Calculated properties

We ran r2SCAN on CsBa2ReO6 (P21/c) and found that its total spin moment is 0.00 μB/formula unit.
When β-K2CO3 (C2/c) is calculated with HSE06, the total spin moment is 0.00 μB/formula unit.
When Bi2AlO5 (Cc) is calculated with r²SCAN+rVV10, the total spin moment is 0.00 μB/formula unit.
When Pt2CoCr (I4/mmm, tetragonal) is calculated with r2SCAN (remark: not the ground state), the total spin moment is 4.77 μB/formula unit.
When LaBi17Sc6O36 (P1) is calculated with r²SCANh, the total spin moment is 0.00 μB/formula unit.
We ran r2SCAN on Co2AuSn (P4/mmm) (remark: doubtful: it relaxed to a cell whose proportions differ from the given one's by over 8%; another spin order may be lower) and found that its total spin moment is 3.13 μB/formula unit.
We ran r2SCAN on CrFeF4 (C2/m, monoclinic) and found that its total spin moment is 0.00 μB/formula unit.
When germanium ditelluride (I-42d, tetragonal) is calculated with HSEsol, the total spin moment is 0.00 μB/formula unit.
We ran r2SCAN on AlMnGd3S7 (P6_3, hexagonal) and found that its total spin moment is 0.00 μB/formula unit.
When CsSbI4 (C2/c, monoclinic) is calculated with r²SCAN+rVV10, the total spin moment is 0.00 μB/formula unit.
When MnP-type nickel monosilicide (Pnma, orthorhombic) is calculated with PBEsol, the total spin moment is 0.00 μB/formula unit.
We ran PBEsol on BaMgRu2O8 (I-4) (remark: another spin order may be lower) and found that its total spin moment is 1.54 μB/formula unit.
We ran r2SCAN on Ca4Al3CoO10 (C2) (remark: another spin order may be lower) and found that its total spin moment is 2.00 μB/formula unit.
We ran r2SCAN on LiOsMoO6 (P321) and found that its total spin moment is 0.00 μB/formula unit.
We ran r²SCAN+rVV10 on palladium ditelluride (P-3m1, trigonal) and found that its total spin moment is 0.00 μB/formula unit.
When CaBaSi (Pnma, orthorhombic) is calculated with SCAN, the total spin moment is 0.00 μB/formula unit.